Formula	Space group	Method	Result
NbBr5	C2/m	r2SCAN+rVV10	conventional cell volume (Z = 4) 745.0 Å³; volume per atom 31.04 Å³
PbCdTi6	Amm2	r2SCAN	unit cell volume (Z = 2) 297.0 Å³
Al2O2ClF	P-1	r2SCAN+rVV10	volume of the conventional unit cell (12 atoms) 163.2 Å³
Si2H6Cl5SeTa	Cmc21	r2SCAN+D3(BJ)	volume of the unit cell 1188 Å³; number of atoms in the cell 60
KZnAlN2	P3m1	r2SCAN	unit-cell volume (5 atoms) 67.50 Å³
MnO5S	C2/c	PBE	cell volume V 322.0 Å³; number of atoms in the cell 28
Hg3Cd2S2Se3	Cm	r2SCAN	cell volume V (20 atoms) 558.2 Å³; volume per atom 27.91 Å³
Co3Ni3Sn4S4	Cm	LDA	unit cell volume 419.4 Å³; number of atoms in the cell 28
Al5PAs2Sb2	I-4m2	rSCAN	volume of the conventional unit cell (20 atoms) 496.6 Å³
Zn2HgCdTe4	P-42m	PET-OMat-S+D3(BJ) (machine-learned potential)	volume of the unit cell 251.2 Å³; number of formula units Z 1
Ca4GeSe5	I4	PET-OMAD-S (machine-learned potential)	conventional cell volume (20 atoms) 495.9 Å³; volume per atom 24.80 Å³
C8H6Te2	P21/c	r2SCAN+D3(BJ)	unit-cell volume (Z = 2) 429.5 Å³
L10 PdCo	-	rSCAN	unit cell volume (2 atoms) 26.21 Å³; volume per atom 13.10 Å³
rock-salt RbF	Fm-3m	MS2	cell volume (8 atoms) 181.2 Å³
ZrNb4VN6	R3	PBEsol	conventional cell volume (hexagonal axes) 371.8 Å³; number of formula units Z 3
TlPt4Rb	Cmmm	r2SCAN	unit cell volume (Z = 2) 270.1 Å³
Ga2Se5	C2/m	r2SCAN+D4	volume of the conventional unit cell (14 atoms) 351.7 Å³
Bi2Ga2Fr2O	C2/m	HSE06	cell volume V 473.7 Å³; number of formula units Z 2; volume per atom 33.83 Å³
Ir2CaBaN2	P-4m2	PBEsol	unit-cell volume 108.5 Å³; number of formula units Z 1
rocksalt lithium chloride	Fm-3m	PBE+D4	volume of the unit cell 132.9 Å³; number of atoms in the cell 8
KCeSe4	P4/nbm	PET-OMat-S (machine-learned potential)	cell volume (12 atoms) 346.2 Å³
AsNS2Cl6	Immm	HSE06+D3	unit cell volume 517.2 Å³; number of atoms in the cell 20; volume per atom 25.86 Å³
K2Cu2Ni3AlO12	C2/m	r2SCAN	cell volume V (Z = 2) 526.8 Å³; volume per atom 13.17 Å³
GaAgSSe	I212121	PBEsol	conventional cell volume 360.1 Å³; number of formula units Z 4
LaSr14Ba	P4/mmm	r2SCAN	unit cell volume 889.6 Å³; number of atoms in the cell 16; volume per atom 55.60 Å³
In2Sc2YN5	Amm2	PBEsol	volume of the conventional unit cell (40 atoms) 498.0 Å³; volume per atom 12.45 Å³
PdLi2H3	Cmcm	r2SCAN	unit-cell volume 193.0 Å³; number of formula units Z 4; volume per atom 8.040 Å³
Au2RhSc	P4/mmm	MS2	unit cell volume (4 atoms) 65.04 Å³
HgNaGe	P21/c	r2SCAN	cell volume V 281.9 Å³; number of atoms in the cell 12; volume per atom 23.49 Å³
strontium metaplumbate (SrPbO3)	R-3c	HISS	cell volume V (hexagonal axes, Z = 6) 428.7 Å³
hexagonal diiron phosphide	-	vdW-DF2	unit-cell volume 107.6 Å³; number of formula units Z 3; volume per atom 11.96 Å³
Li2AgAl	F-43m	r2SCAN+rVV10	unit cell volume 244.3 Å³; number of atoms in the cell 16